First-principles data

Ti3Fe2Co (space group Cm) was studied in DFT-PBEsol, where its volume of the conventional unit cell equals 154.3 Å³ and its number of formula units Z equals 2.
Within DFT-PBEsol, Co6NbTa (space group Fm-3m, cubic) is found to have a volume of the conventional unit cell of 369.7 Å³ and a number of formula units Z of 4.
Within DFT-PBE, AgCu3TiS4 (space group P-43m) is found to have a volume of the conventional unit cell of 172.2 Å³ and a number of atoms in the cell of 9.
TaNbPd (space group P4/nmm) was studied in HISS, where its volume of the conventional unit cell equals 100.8 Å³, its number of atoms in the cell equals 6 and its volume per atom equals 16.80 Å³.
Within r2SCAN+D4, N2ZnZr (space group P3m1, trigonal) is found to have a volume of the conventional unit cell (8 atoms) of 104.6 Å³.
Within DFT-PBEsol, GaAlPSb (space group P3m1) is found to have a volume of the conventional unit cell of 98.10 Å³, a number of formula units Z of 1 and a volume per atom of 24.52 Å³.
LiGa2 (space group Fm-3m) was studied in DFT-PBE, where its volume of the conventional unit cell equals 215.0 Å³ and its number of formula units Z equals 4.
Within DFT-PBE, PtGe (space group F-43m) is found to have a volume of the conventional unit cell of 178.3 Å³ and a number of atoms in the cell of 8.
Within DFT-HSE06, Heusler GeMnRh2 is found to have a volume of the conventional unit cell of 220.4 Å³ and a number of formula units Z of 4.
Within PET-MAD-S 1.6 (machine-learned potential), RaZn2P2 (space group P-3m1) is found to have a volume of the conventional unit cell of 115.7 Å³ and a number of atoms in the cell of 5.
Within DFT-r2SCAN, Cu4PdZn4 (space group I4/mmm, tetragonal) is found to have a volume of the conventional unit cell of 229.5 Å³, a number of formula units Z of 2 and a volume per atom of 12.75 Å³.
Within PET-OMat (a learned potential that was trained on PBE), at its own relaxed structure and not DFT's, D022 Al3V is found to have a volume of the conventional unit cell of 117.8 Å³, a number of atoms in the cell of 8 and a volume per atom of 14.72 Å³.